First-principles data

| crystal | symmetry | functional | magnetic moment per formula unit [μB] |
|---|---|---|---|
| NaCrSi2O6 | C2/c | r2SCAN+D3 | 3.0 |